Calculated properties

## tantalum carbide Ta4C3 in C2/m, #12
DFT (r2SCAN) results
interband ε2 averaged over 800–2500 nm: 34

## ordered Ta0.5Nb0.5Au in Pmma, #51
DFT (r2SCAN) results
average net Bader charge per Ta atom: 0.48 e
average net Bader charge per Nb atom: 0.59 e
average net Bader charge per Au atom: -0.53 e

## Co2Ba2ClF7 in P21/m, #11
r2SCAN+U results
elastic stiffness C44: 36.1 GPa
elastic stiffness C55: 24.8 GPa
elastic stiffness C66: 23.6 GPa
elastic stiffness C15: 5.9 GPa
elastic stiffness C25: -0.5 GPa
elastic stiffness C35: -11.3 GPa

## Au-Zn-Ga compound AuZn4Ga in Imma, #74
DFT (r2SCAN) results
Au-5d N(EF) per eV per Au atom: 0.046
Zn-3d N(EF) per eV per Zn atom: 0.008
Ga-4s N(EF) per eV per Ga atom: 0.062
Ga-4p N(EF) per eV per Ga atom: 0.46

## GeAsTe in Pnna
r2SCAN+rVV10 results
average phonon frequency of the Ge atoms: 185 cm-1
average phonon frequency of the As atoms: 160 cm-1
average phonon frequency of the Te atoms: 98 cm-1

## Sr-In compound SrIn4 in I4/mmm, #139
DFT (r2SCAN) results
N(EF): 0.18 per eV per atom

## Gd2Si2O7 in P-1, #2
DFT (r2SCAN) results
valence-band effective DOS at 300 K: 3.6e+20 cm⁻³
valence-band separation Ev1 − Ev2 within the VBM spin channel: 0.05 eV
E_VBM − E_VBM(opposite spin): 0.05 eV

## uranium iron silicide UFe2Si2 in I4/mmm, #139
DFT (PBEsol) results
lowest zone-center optical phonon frequency (negative if imaginary): 95.94 cm-1

## Pt5Zn3 in Cmmm, +1% uniaxial strain along [001]
MACE-MPA-0 (machine-learned potential) results
cell volume per atom: 14.9 Å^3/atom

## inverse perovskite Sr3GeO in Pnma, #62, N(Ge) center, at the chemical potential limit most favorable to the defect
r2SCAN+rVV10 with HSE06 band edges results
defect formation energy at mid-gap: 2.00 eV

## Tl5SbSe6 in C2/m
r2SCAN+rVV10 results
interband ε2 averaged over 800–2500 nm: 26

## rubidium sodium americium fluoride Rb2NaAmF6 in I4/m, #87
DFT (r2SCAN) results
electron DOS effective mass: 27 mₑ
effective density of states in the conduction band at 300 K: 3.5e+21 cm⁻³
energy of the next same-spin conduction band above the lowest conduction band: 2.11 eV
separation between the spin-up and spin-down conduction band minima: 2.30 eV
hole density-of-states effective mass: 25 mₑ
valence-band effective DOS at 300 K: 3.1e+21 cm⁻³

## C8H7Cl4N2O2 in P21/m, #11
r2SCAN+rVV10 results
average net Bader charge per C atom: 0.42 e
average net Bader charge per H atom: 0.34 e
average net Bader charge per O atom: -1.22 e
average net Bader charge per N atom: -1.29 e
average net Bader charge per Cl atom: -0.18 e

## BaCu5GaP2 in P4/mmm
DFT (r2SCAN) results
absorption cross section per unit volume of a small sphere in water from 400 to 700 nm: 18 μm²/μm³
absorption cross section per unit volume of a small sphere in water from 700 to 1350 nm: 9.7 μm²/μm³

## calcium phosphide Ca5P8 in C2/m, #12, (131) face, terminated by P over P and Ca5P4, from the bulk band edges
hybrid DFT (HSE06) results
VBM depth below vacuum: 4.69 eV

## Tl2I3O9 in P-1, #2
hybrid DFT (HSE06) results
computed Eg^dir: 3.07 eV
computed band gap with SOC: 2.95 eV
computed Eg^dir (with SOC): 3.06 eV